DFT results

HSEsol run on zirconium hafnium carbide ZrHf3C4 (Pmmm) finished: volume of the unit cell = 98.97 Å³, number of formula units Z = 1, volume per atom = 12.37 Å³
PET-OMat-S (machine-learned potential) run on lanthanum iron oxide LaFeO3 (R3m) finished: cell volume V (hexagonal axes) = 189.2 Å³, number of atoms in the cell = 15, volume per atom = 12.62 Å³
PET-MAD-S 1.6 (machine-learned potential) run on ordered In0.5Al0.5N (P3m1) finished: unit cell volume = 103.3 Å³, number of atoms in the cell = 8, volume per atom = 12.92 Å³
PBE run on silver aluminum antimonide Ag6AlSb (Pmm2) finished: unit cell volume = 148.5 Å³, number of formula units Z = 1